DFT results

| Crystal | Method | Result |
|---|---|---|
| hexagonal Ta4AlC3(0001) on top of orthorhombic BaPdS2(110) | r2SCAN+rVV10 | shortest distance across 2.27 Å; interface dipole 1.08 eV |
| I41md NbAs(001) on Fd-3m ZnAl2O4(100) | r2SCAN+rVV10 | shortest distance across 1.85 Å |
| cubic HfN(100) on top of cubic PbS(100) | r2SCAN+rVV10 | shortest distance across 2.50 Å; interface dipole -2.01 eV |
| R-3 Pd20Te7(01-12) on Amm2 BaTiO3(100) | r2SCAN+rVV10 | shortest distance across 2.15 Å; interface dipole 0.24 eV |
| Fddd TiGe2(111) on Pm-3m UO3(110) | r2SCAN+rVV10 | shortest distance across 1.90 Å; interface dipole -0.99 eV |
| P-3m1 Co2AlSi2(01-11) on I-42d CuGaSe2(110) | r2SCAN+rVV10 | shortest distance across 2.34 Å; interface dipole -0.08 eV |
| cubic CoSi2(110) on top of half-Heusler HoNiSb(110) | r2SCAN+rVV10 | shortest distance across 2.24 Å; interface dipole 1.32 eV |
| cubic NbC(100) on top of cubic KCl(100), lattice match 2 | r2SCAN+rVV10 | shortest distance across 3.07 Å; interface dipole 0.896 eV |
| Fm-3m Au(100) on F-43m CdSe(100), fit 3 | r2SCAN+rVV10 | shortest distance across 2.48 Å; interface dipole -0.927 eV |
| tetragonal Ba2ZnN2(001) on top of cubic Ge(100) | r2SCAN+rVV10 | shortest distance across 1.97 Å; interface dipole -3.30 eV |
| bcc V(110) on top of α-BaCu2S2(001) | r2SCAN+rVV10 | shortest distance across 2.35 Å; interface dipole -0.244 eV |
| P3221 SiO2(10-10) on R-3c Al2O3(01-12) | r2SCAN+rVV10 | shortest distance across 1.64 Å |
| Fm-3m Pt(100) on F-43m ErNiSb(100) | r2SCAN+rVV10 | shortest distance across 2.45 Å; interface dipole 2.18 eV |
| cubic MgAu(100) on top of trigonal GeO2(10-11) | r2SCAN+rVV10 | shortest distance across 1.98 Å |
| cubic LaZn(110) on top of rhombohedral GeTe(11-20) | r2SCAN+rVV10 | shortest distance across 2.47 Å; interface dipole -1.15 eV |
| Cmcm Hf3AlN(001) on F-43m CdSe(110) | r2SCAN+rVV10 | shortest distance across 2.64 Å; interface dipole -0.93 eV |
| MoSi2-type TaNi2(001) on top of tetragonal Ba3TiS5(001) | r2SCAN+rVV10 | shortest distance across 2.30 Å; interface dipole 1.00 eV |
| R-3c Ti2O3(0001) on P63mc CdSe(0001)A | r2SCAN+rVV10 | shortest distance across 2.64 Å; interface dipole -0.145 eV |
| cubic ZrB12(111) on top of tetragonal V5Si3(101) | r2SCAN+rVV10 | shortest distance across 1.99 Å |